First-principles data

[HSE06 + spin-orbit coupling] PtGeS in Pca21: thermoelectric power of the undoped crystal at 900 K with density-of-states scattering = -633 uV/K
[HSE06 + spin-orbit coupling] GeSiSe3 in C2/m: thermoelectric power of the undoped crystal at 900 K with density-of-states scattering = -740 uV/K
[r2SCAN + spin-orbit coupling] YPSe2S2 in P-1: thermoelectric power of the undoped crystal at 900 K with density-of-states scattering = -694 uV/K
[HSE06 + spin-orbit coupling] Ga2AlTe3 in C2/m: thermoelectric power of the undoped crystal at 900 K with density-of-states scattering = 224 uV/K
[r2SCAN + spin-orbit coupling] CuMg2InSe4 in Cm (remark: The undoped crystal's own electrons and holes change the coefficient by 10 μV/K or more up to 10¹⁸ per cm³ at 300 K, up to 10¹⁹ at 600 K and up to 10²⁰ at 900 K, and the second set's often at heavier doping and lower temperature too. Those values, of which some even have their sign reversed, hang on the gap, and on giving electrons and holes the same relaxation time. r2SCAN usually makes a gap too narrow. HSE06 gives these bands a gap of 1.02 eV): thermoelectric power of the undoped crystal at room temperature with density-of-states scattering = -390 uV/K, thermoelectric power of the undoped crystal at 600 K with density-of-states scattering = -187 uV/K, thermoelectric power of the undoped crystal at 900 K with density-of-states scattering = -130 uV/K
[HSE06 + spin-orbit coupling] CdZnGe2As4 in I-4: thermoelectric power of the undoped crystal at 600 K with density-of-states scattering = -563 uV/K, thermoelectric power of the undoped crystal at 900 K with density-of-states scattering = -363 uV/K
[r2SCAN + spin-orbit coupling] AgIn3Se5 in P1 (remark: The undoped crystal's own electrons and holes change the coefficient by 10 μV/K or more up to 10¹⁸ per cm³ at 900 K, and the second set's often at heavier doping and lower temperature too. Those values hang on the gap, and on giving electrons and holes the same relaxation time. r2SCAN usually makes a gap too narrow. HSE06 gives these bands a gap of 1.28 eV): thermoelectric power of the undoped crystal at 600 K with density-of-states scattering = -714 uV/K, thermoelectric power of the undoped crystal at 900 K with density-of-states scattering = -464 uV/K